Calculated properties

When GaZn₃Rh₂Ca₂ (space group Cm, monoclinic) is calculated with r2SCAN, the resistivity × MFP, worst axis is 33.1 ×10⁻¹⁶ Ω m².
We ran r2SCAN on Ga₃Rh₄Hf (space group P4/mmm, tetragonal) and found that its resistivity × MFP, worst axis is 23.6 ×10⁻¹⁶ Ω m².
We ran r2SCAN on NpBiCeN₂ (space group I4mm, tetragonal) and found that its resistivity × MFP, worst axis is 417 ×10⁻¹⁶ Ω m² and its degree of spin polarization of the current is -29 %.
We ran r2SCAN on IrRhFe₂ (space group P4/mmm, tetragonal) and found that its resistivity × MFP, worst axis is 45.7 ×10⁻¹⁶ Ω m².
We ran r2SCAN on ZnTi₄N₂ (space group Cmcm, orthorhombic) and found that its resistivity × MFP, worst axis is 46.2 ×10⁻¹⁶ Ω m².
When Fe₄MnVSi₂ (space group R3̄m, rhombohedral) is calculated with r2SCAN, the resistivity × MFP, worst axis is 62.9 ×10⁻¹⁶ Ω m² and the degree of spin polarization of the current is 100 %.
When WNb₁₄Ge (space group Cmmm, orthorhombic) is calculated with r2SCAN, the resistivity × MFP, worst axis is 13.9 ×10⁻¹⁶ Ω m².
We ran r²SCAN+rVV10 on BiZnBaAs (space group I4/mmm, tetragonal) and found that its resistivity × MFP, worst axis is 150 ×10⁻¹⁶ Ω m².
We ran r2SCAN on InTi₆C (space group R3̄, rhombohedral) and found that its resistivity × MFP, worst axis is 28.3 ×10⁻¹⁶ Ω m² and its degree of spin polarization of the current is 18 %.
We ran r2SCAN on GaPt₂Ba (space group P6₃/mmc, hexagonal) and found that its resistivity × MFP, worst axis is 70.8 ×10⁻¹⁶ Ω m².
When HfRhPdGa (space group I-4m2) is calculated with r2SCAN, the resistivity × MFP, worst axis is 83.7 ×10⁻¹⁶ Ω m².
We ran r2SCAN on Ga₃CuSc₃Ge₂ (space group P6̄2m, hexagonal) and found that its resistivity × MFP, worst axis is 22.7 ×10⁻¹⁶ Ω m².
We ran r2SCAN on Al₈Fe₄Yb (space group I4/mmm, tetragonal) and found that its resistivity × MFP, worst axis is 24.7 ×10⁻¹⁶ Ω m² and its degree of spin polarization of the current is 21 %.
When Zn₄PdLa₂Si₃ (space group P4̄m2, tetragonal) is calculated with r2SCAN, the resistivity × MFP, worst axis is 44.7 ×10⁻¹⁶ Ω m².
When Ir₄HfLa₂Si₃ (space group P4̄m2, tetragonal) is calculated with r2SCAN, the resistivity × MFP, worst axis is 40.9 ×10⁻¹⁶ Ω m².
We ran r2SCAN on Nb4NiSi (space group I422) and found that its resistivity × MFP, worst axis is 18.5 ×10⁻¹⁶ Ω m².
We ran r2SCAN on AgIn5 (space group Cmmm) and found that its resistivity × MFP, worst axis is 8.66 ×10⁻¹⁶ Ω m².
We ran r2SCAN on AlNi₆Co (space group P4/mmm, tetragonal) and found that its resistivity × MFP, worst axis is 14.1 ×10⁻¹⁶ Ω m² and its degree of spin polarization of the current is 45 %.
We ran r2SCAN on Ga₂PdMgLa (space group Imm2, orthorhombic) and found that its resistivity × MFP, worst axis is 17.0 ×10⁻¹⁶ Ω m².
When Cu₅Pd₆Sc (space group Cmmm, orthorhombic) is calculated with r2SCAN, the resistivity × MFP, worst axis is 20.2 ×10⁻¹⁶ Ω m².
We ran r²SCAN+rVV10 on La₄AsTe₂Se (space group P2/m, monoclinic) and found that its resistivity × MFP, worst axis is 36.3 ×10⁻¹⁶ Ω m².
When InCo₅Sc₁₂ (space group Immm, orthorhombic) is calculated with r2SCAN, the resistivity × MFP, worst axis is 71.9 ×10⁻¹⁶ Ω m² and the degree of spin polarization of the current is 21 %.
We ran r2SCAN on IrLa₂Si (space group Amm2, orthorhombic) and found that its resistivity × MFP, worst axis is 55.9 ×10⁻¹⁶ Ω m².
When Sn₂AgPd₈ (space group Immm, orthorhombic) is calculated with r2SCAN, the resistivity × MFP, worst axis is 17.5 ×10⁻¹⁶ Ω m².